Simulation summary

Calculations on ZnPaCl₆ (C2/m) with r2SCAN+rVV10 yield a conduction-band effective mass along the [10−1] axis of 1.8 m0, an electron effective mass along an axis tilted 2 degrees from [101] of 6.5 m0 and an electron effective mass along b of 16 m0.

Calculations on Cs₂CoSiO₄ (Cmc2₁) with r2SCAN+U yield an electron effective mass along b of 2.7 m0, a c-axis electron effective mass of 3.6 m0 and an electron effective mass along a of 5.8 m0.

With r2SCAN+rVV10, we obtain for RbLaZnSe3 (Cmcm) an electron effective mass along a of 0.25 m0, a c-axis electron effective mass of 0.35 m0 and an electron effective mass along b of 0.67 m0.

With r2SCAN+rVV10, we obtain for AgC2N2H4S (P-1) an electron effective mass along an axis tilted 20 degrees from [10−1] of 0.64 m0, a conduction-band effective mass along the [111] axis of 1.1 m0 and an electron effective mass along an axis tilted 25 degrees from [1−10] of 4.4 m0.

Calculations on C₈H₁₂ClNO₂ (Cc) with r2SCAN+rVV10 yield an effective mass m_n* for electrons 16° away from the c axis of 3.0 m0 and an electron effective mass at 16° from the normal to the bc plane of 5.8 m0.

Calculations on Zn4NiSe5 (P1) with r²SCAN yield an electron effective mass at 18° from the normal to the bc plane of 1.6 m0, an electron effective mass at 15° from the b axis of 2.3 m0 and a conduction-band effective mass normal to the (001) plane of 28 m0.

With r²SCAN, we obtain for La₂MnO₂Se₂ (P-4m2) an ab-plane effective electron mass of 0.72 m0 and a c-axis electron effective mass of 3.1 m0.

With r²SCAN, we obtain for KSr2IrH8 (P-3m1) an ab-plane effective electron mass of 1.0 m0 and a c-axis electron effective mass of 2.1 m0.

With r²SCAN, we obtain for ScTaO₄ (Pnc2) a c-axis electron effective mass of 0.85 m0, an electron effective mass along b of 2.5 m0 and an electron effective mass along a of 3.4 m0.

Calculations on CaZnF₄ (P2₁/c) with r²SCAN yield an electron effective mass at 18° from the normal to the bc plane of 0.55 m0, an electron effective mass along b of 0.56 m0 and an effective mass m_n* for electrons 18° away from the c axis of 0.57 m0.

Calculations on BaCaReN₃ (P6₃/mmc) with r²SCAN yield an ab-plane effective electron mass of 2.4 m0 and a c-axis electron effective mass of 1.9 m0.

Calculations on La₃GaCrS₇ (P6₃) with r²SCAN yield an ab-plane effective electron mass of 30 m0 and a c-axis electron effective mass of 2.1 m0.